Task: estimate the r2SCAN result for ScMgNi intermetallic in I4mm.
Answer: absorption of a small sphere in water (400 to 700 nm) 21 μm²/μm³ and absorption of a small sphere in water (700 to 1350 nm) 7.4 μm²/μm³

Q: What does r2SCAN give for Pr2Co15Al2 in R-3m (remark: 4f moments left out)?
A: The net moment is 1.24 μB per atom.

Q: What does vdW-DF2 give for V₂MoRu intermetallic in Fm3̄m?
A: The volume is 14.9 Å³ per atom.

Q: What does r2SCAN+D3(BJ) give for the Zn_Cd⁰ defect in Cd₂Zn₃SSe₄ in C2 (40-atom cell, from the pure elements)?
A: The defect formation energy is -0.16 eV.

Task: estimate the rev-vdW-DF2 result for In₂As₂TeSSe₄ in P3m1 (1 + 1 superlattice).
Answer: energy of formation -0.27 eV per atom

Task: estimate the r2SCAN+rVV10 result for Al₂GeSe in I4̄2d.
Answer: energy of formation -0.42 eV per atom

Task: estimate the HSE06, with r2SCAN's spin-orbit correction result for GeO₂ in Pa3̄.
Answer: theoretical band gap in the photodiode 3.14 eV

Q: What does r2SCAN shifted to the HSE06 gap give for the calcium aluminum phosphide Ca₃Al₂P₄ in Pnnm?
A: The theoretical onset above band gap is 0.50 eV, the onset of direct absorption at 10 per μm is 3.34 eV, the direct absorption at 589 nm is 0.63 per μm and the efficiency of an ideal solar cell 0.5 μm thick by direct absorption is 13.1 %.

Q: What does HSE06 give for the O_P defect in gallium aluminum phosphide GaAl₃P₄ in P4̄3m?
A: The zero phonon line (hole capture at charge 0) is 1.69 eV, the relaxation energy (hole capture at charge 0) is 0.55 eV, the mean phonon energy (hole capture at charge 0) is 33 meV, the lower bound on the Huang Rhys factor (hole capture at charge 0) is 16.6, the classical barrier to nonradiative capture (hole capture at charge 0) is 0.59 eV and the emission peak if radiative (hole capture at charge 0) is 1.14 eV.

Task: estimate the HSE06 result for the Co_Mg defect in rock-salt MgO.
Answer: transition level above valence band (+2/+1) 0.32 eV, transition level below conduction band (+2/+1) 6.22 eV, transition level above valence band (+1/0) 1.63 eV, transition level below conduction band (+1/0) 4.91 eV, transition level above valence band (0/-1) 5.14 eV and transition level below conduction band (0/-1) 1.40 eV

Task: estimate the r2SCAN result for the strontium platinum phosphide Sr₂Pt₄P₃ in I4̄m2.
Answer: states at Fermi level with spin-orbit coupling 0.51 per eV per atom

Task: estimate the HSE06 result for In₃AlP₂Sb₂ in Cmm2.
Answer: theoretical smallest direct gap 0.705 eV

Task: estimate the r2SCAN with HSE06 band edges result for the Co_Al defect in w-AlN (in the growth that favours it most).
Answer: formation energy with Fermi level in mid gap 2.25 eV

Q: What does r2SCAN give for the palladium silver arsenide Pd₇AgAs₂ in I4/mmm?
A: The interband ε2 (3 eV) is 12 and the interband ε2 (5 eV) is 5.0.

Task: estimate the r2SCAN shifted to the HSE06 gap result for the europium niobium oxide Eu₂Nb₂O₇ in C2/m.
Answer: refractive index at long wavelengths 2.63, electronic permittivity 6.94, birefringence at long wavelengths 0.235, birefringence at 589 nm 1.401, onset of direct absorption at 1 per μm 1.26 eV and theoretical onset above band gap 0.04 eV

Task: estimate the r2SCAN+rVV10 result for AcBrClF in R3m (at 600 K).
Answer: frequency below which heat is carried (50%) 37 cm-1 and frequency below which heat is carried (90%) 88 cm-1

Q: What does r2SCAN give for Ca₂Pd₅In intermetallic in I4/mmm?
A: The plasma frequency is 3.72 eV, the rms Fermi velocity is 6.37 ×10⁵ m/s, the resistivity times mean free path is 24.0 ×10⁻¹⁶ Ω m², the lowest plasma frequency is 3.70 eV, the highest plasma frequency is 3.73 eV and the resistivity times mean free path along best axis is 23.6 ×10⁻¹⁶ Ω m².

Q: What does r2SCAN give for the calcium indium oxide Ca₆In₂O in Fm3̄m?
A: The electrons outside the atoms per formula unit is 0.55.

Q: What does r2SCAN+rVV10 shifted to the HSE06 gap give for C₃₀H₃₀O₆S₂ in C2?
A: The onset of direct absorption at 1 per μm is 4.50 eV, the theoretical onset above band gap is 0.04 eV, the onset of direct absorption at 10 per μm is 4.64 eV, the direct absorption at 589 nm is 0.00 per μm and the efficiency of an ideal solar cell 0.5 μm thick by direct absorption is 0.0 %.

Task: estimate the PET-OMAD-S (machine-learned potential) result for Mg₂Pt₅Cu intermetallic in I4/mmm.
Answer: lowest optical phonon at the zone centre (negative if imaginary) 79.23 cm⁻¹

Q: What does AFQMC on cohesion (against r2SCAN+rVV10) give for cubic AlP?
A: The correction by AFQMC to the cohesive energy is -0.06 eV per atom.

Q: What does r2SCAN+rVV10 give for CsRb₄NaBi₂ intermetallic in P6̄m2?
A: The wavelength (dip in reflectance) is 510 nm and the reflectance (dip in reflectance) is 21 %.

Q: What does r2SCAN give for MgAgAs-type ErPdSb (at 300 K)?
A: The frequency below which heat is carried in 100 nm grains (50%) is 72 cm-1 and the frequency below which heat is carried in 100 nm grains (90%) is 125 cm-1.

Task: estimate the r2SCAN result for Ni₂Ga intermetallic in C2/m.
Answer: elastic constant (C44) 102 GPa, elastic constant (C55) 61.6 GPa, elastic constant (C66) 114 GPa, elastic constant (C15) 37.7 GPa, elastic constant (C25) -16.0 GPa and elastic constant (C35) -25.0 GPa